formula  space group  theory  remark  result
magnesium sulfate (MgSO4)  #167  DFT (r2SCAN)  -  conventional cell volume (hexagonal axes, 108 atoms) 1294 Å³
Ba2SnS4  #40  DFT (r2SCAN)  -  unit cell volume (Z = 4) 860.1 Å³; volume per atom 30.72 Å³
2H-tungsten ditelluride  -  rVV10  -  unit cell volume (Z = 2) 159.7 Å³; volume per atom 26.62 Å³
beta-ruthenium tetraphosphide  #2  DFT (r2SCAN)  -  volume of the conventional unit cell 233.4 Å³; number of formula units Z 3
Ga5P2N2As  #8  DFT (PBE)  -  volume of the unit cell (20 atoms) 344.1 Å³
Au3Cu2  #164  MACE-MPA-0 (machine-learned potential)  -  volume of the unit cell (5 atoms) 85.26 Å³
LaInS2  #160  DFT (r2SCAN)  -  cell volume V (hexagonal axes, 12 atoms) 352.2 Å³
ZnFe2S4  #7  DFT (r2SCAN)  -  cell volume 292.3 Å³; number of formula units Z 2; volume per atom 20.88 Å³
Cu2SbTe3  #9  DFT (r2SCAN)  -  conventional cell volume (Z = 4) 691.9 Å³
SbAl2NP2  I-4m2  PBE+D3  -  volume of the unit cell 221.2 Å³; number of atoms in the cell 12; volume per atom 18.44 Å³
PdPtNi3  #6  MACE-MPA-0 (machine-learned potential)  -  unit cell volume 129.5 Å³; number of atoms in the cell 10
BaPbSi2O6  #38  SevenNet-0 (machine-learned potential)  doubtful: it relaxed to a cell whose proportions differ from the given one's by over 8%  unit cell volume 303.2 Å³; number of formula units Z 2
ScAl3N4  #38  DFT (r2SCAN)  -  unit-cell volume 188.7 Å³; number of formula units Z 2; volume per atom 11.79 Å³
ZrGeSi2O8  #5  rigid-ion Morse (force field)  -  volume of the unit cell 386.5 Å³; number of formula units Z 2
NaLiNb2O6  #146  MACE-MPA-0 (machine-learned potential)  -  cell volume (hexagonal axes) 359.7 Å³; number of formula units Z 3
Ba6S5Te  C2/m  DFT (PBEsol)  -  cell volume 800.2 Å³; number of formula units Z 2
Co2NiGe3  #12  DFT (r2SCAN)  doubtful: it relaxed to a cell whose proportions differ from the given one's by over 8%  unit cell volume (Z = 2) 157.0 Å³; volume per atom 13.08 Å³
PtNi7  #225  AM05  -  unit cell volume (32 atoms) 352.9 Å³; volume per atom 11.03 Å³
FeSi-type osmium monosilicide  #198  PET-OMAD-S (machine-learned potential)  -  conventional cell volume (Z = 4) 106.7 Å³; volume per atom 13.34 Å³
MgCdO2  #122  PET-OMAD-S (machine-learned potential)  -  unit cell volume 222.0 Å³; number of atoms in the cell 16
In3Ga3AlBN8  #8  DFT (PBE)  -  cell volume V 398.0 Å³; number of formula units Z 2
Lu2MgSe4  #227  DFT (r2SCAN)  -  unit cell volume 1503 Å³; number of formula units Z 8
TiAlTa2O8  #82  SevenNet-l3i5 (machine-learned potential)  -  unit cell volume 244.0 Å³; number of formula units Z 2; volume per atom 10.17 Å³
YGaN2  #156  DFT (LDA)  -  unit-cell volume 57.20 Å³; number of formula units Z 1; volume per atom 14.30 Å³